First-principles data

At the r²SCAN level, tetragonal La$_{2}$Rh$_{5}$P$_{2}$ (P4/mmm) shows an energy above the hull (EAH) of 46 meV/atom, a cohesive energy of 5.66 eV atom⁻¹, a Fermi-level density of states of 0.26 per eV per atom, a bare Sommerfeld coefficient of 5.40 mJ/(mol K²) and a ρ$_{calc}$ of 8.98 g/cm3.
According to PBEsol+DMFT, monoclinic Ni$_{2}$Co$_{3}$RuSi$_{4}$ (P2/m) has a γ$_{el}$ of 16.50 mJ/(mol K²).
At the r²SCAN level, cubic Cs$_{2}$PdF$_{6}$ (Fm-3m) shows a lattice vibrational entropy at 50 K of 55.8 J/(mol K), a lattice vibrational entropy at 100 K of 123.3 J/(mol K), a lattice vibrational entropy at 200 K of 225.0 J/(mol K), a lattice vibrational entropy at 298 K of 297.9 J/(mol K), a lattice vibrational entropy at 600 K of 441.9 J/(mol K) and a lattice vibrational entropy at 1000 K of 553.5 J/(mol K).
According to r2SCAN+rVV10, tetragonal SrTe$_{2}$ (I4/mcm) has a lattice vibrational entropy at 50 K of 27.0 J/(mol K), a lattice vibrational entropy at 100 K of 64.2 J/(mol K), a lattice vibrational entropy at 200 K of 111.3 J/(mol K), a lattice vibrational entropy at 298 K of 140.4 J/(mol K), a lattice vibrational entropy at 600 K of 192.0 J/(mol K) and a lattice vibrational entropy at 1000 K of 230.1 J/(mol K).
According to r²SCAN, orthorhombic Ca$_{3}$Au$_{2}$Zn$_{3}$ (Cmcm) has an energy above the hull (EAH) of 27 meV/atom, a cohesive energy of 2.74 eV atom⁻¹, a Fermi-level density of states of 0.56 per eV per atom, a bare Sommerfeld coefficient of 10.48 mJ/(mol K²), a ρ$_{calc}$ of 6.57 g/cm3 and a formation enthalpy with spin-orbit coupling of -0.566 eV atom⁻¹.
According to r²SCAN, hexagonal TiPdSb (P-62m) has an energy above the hull (EAH) of 65 meV/atom, a cohesive energy of 4.36 eV atom⁻¹, a Fermi-level density of states of 0.12 per eV per atom, a bare Sommerfeld coefficient of 0.87 mJ/(mol K²), a ρ$_{calc}$ of 8.27 g/cm3 and a formation enthalpy with spin-orbit coupling of -0.575 eV atom⁻¹.
According to r²SCAN, orthorhombic MoCrP$_{2}$ (Imm2) has an energy above the hull (EAH) of 96 meV/atom, a cohesive energy of 4.52 eV atom⁻¹, a Fermi-level density of states of 0.39 per eV per atom, a bare Sommerfeld coefficient of 3.68 mJ/(mol K²) and a ρ$_{calc}$ of 6.32 g/cm3.
At the r²SCAN level, tetragonal Co$_{3}$RhIr$_{12}$ (P4/mmm) shows an energy above the hull (EAH) of 36 meV/atom, a cohesive energy of 6.54 eV atom⁻¹, a Fermi-level density of states of 0.85 per eV per atom, a bare Sommerfeld coefficient of 32.2 mJ/(mol K²), a ρ$_{calc}$ of 19.63 g/cm3 and a formation enthalpy with spin-orbit coupling of 0.016 eV atom⁻¹.
According to r²SCAN, La2PdPt4Sn3 (P-4m2) has an energy above the hull (EAH) of 68 meV/atom, a cohesive energy of 5.35 eV atom⁻¹, a Fermi-level density of states of 0.60 per eV per atom, a bare Sommerfeld coefficient of 14.2 mJ/(mol K²), a ρ$_{calc}$ of 11.48 g/cm3 and a formation enthalpy with spin-orbit coupling of -0.873 eV atom⁻¹.
At the r²SCAN level, tetragonal YAgOTe (P4/nmm) shows a lattice vibrational entropy at 50 K of 22.4 J/(mol K), a lattice vibrational entropy at 100 K of 57.6 J/(mol K), a lattice vibrational entropy at 200 K of 108.4 J/(mol K), a lattice vibrational entropy at 298 K of 143.2 J/(mol K), a lattice vibrational entropy at 600 K of 209.6 J/(mol K) and a lattice vibrational entropy at 1000 K of 259.6 J/(mol K).
At the r2SCAN+U+rVV10 level, rhombohedral VF$_{3}$·3H$_{2}$O (R3m) shows a lattice vibrational entropy at 50 K of 17 J/(mol K), a lattice vibrational entropy at 100 K of 52 J/(mol K), a lattice vibrational entropy at 200 K of 122 J/(mol K), a lattice vibrational entropy at 298 K of 185 J/(mol K), a lattice vibrational entropy at 600 K of 328 J/(mol K) and a lattice vibrational entropy at 1000 K of 455 J/(mol K).
At the r²SCAN level, monoclinic Y$_{2}$B$_{5}$ (P2$_{1}$/c) shows an energy above the hull (EAH) of 0.0 meV/atom, a cohesive energy of 6.27 eV atom⁻¹, a Fermi-level density of states of 0.18 per eV per atom, a bare Sommerfeld coefficient of 3.01 mJ/(mol K²) and a ρ$_{calc}$ of 4.41 g/cm3.
According to PBEsol+DMFT, the (11-20) surface plane of hexagonal TiBiSe$_{2}$ (P-6m2) (7.0 Å thick) has a γ$_{el}$ of 5.652 mJ/(mol K²).
At the PBEsol+DMFT level, RhCu3Pd2 (P4/mmm) shows a γ$_{el}$ of 22.398 mJ/(mol K²).
At the r²SCAN level, tetragonal Nb$_{4}$MoFe (P4/mmm) shows an energy above the hull (EAH) of 39 meV/atom, a cohesive energy of 6.02 eV atom⁻¹, a Fermi-level density of states of 0.67 per eV per atom, a bare Sommerfeld coefficient of 9.54 mJ/(mol K²) and a ρ$_{calc}$ of 8.77 g/cm3.
According to r²SCAN, NaBO2 (R-3c) has a lattice vibrational entropy at 50 K of 4.8 J/(mol K), a lattice vibrational entropy at 100 K of 19.6 J/(mol K), a lattice vibrational entropy at 200 K of 49.2 J/(mol K), a lattice vibrational entropy at 298 K of 72.4 J/(mol K), a lattice vibrational entropy at 600 K of 124.4 J/(mol K) and a lattice vibrational entropy at 1000 K of 169.6 J/(mol K). In experiments on it, the standard entropy is 73.5 J/(mol K) (298 K).